BaAg2SnS4 (space group I222) by DFT (r2SCAN) -> Frohlich coupling (hole) 1.5, Frohlich coupling (electron) 1.3
2H-CuScO2 (space group P63/mmc) by DFT (r2SCAN) -> Frohlich coupling (hole) 3.4, Frohlich coupling (electron) 1.4
zinc orthovanadate (space group C2/c) by DFT (r2SCAN) -> Frohlich coupling (hole) 4.6, Frohlich coupling (electron) 4.9
3R-tungsten disulfide by DFT (r2SCAN) -> Frohlich coupling (hole) 0.0026, Frohlich coupling (electron) 0.0024
barium antimonate (space group P-31m) by DFT (r2SCAN) -> Frohlich coupling (hole) 6.5, Frohlich coupling (electron) 2.4
Cd3Te4Zn (space group I-42m) by DFT (r2SCAN) -> Frohlich coupling (hole) 0.64, Frohlich coupling (electron) 0.29
BCu2InS4 (space group I-4) by DFT (r2SCAN) -> Frohlich coupling (hole) 0.70, Frohlich coupling (electron) 0.32